DFT results

Task: estimate the r2SCAN result for Y2Cu3Al9 (C2/c).
Answer: cell volume V 934.6 Å³ and number of formula units Z 4